LuBeScHfO6 (No. 4); r2SCAN with the gap of HSE06, with independent particles; largest principal static electronic refractive index n(0) 1.98; Wemple–DiDomenico oscillator energy 10.5 eV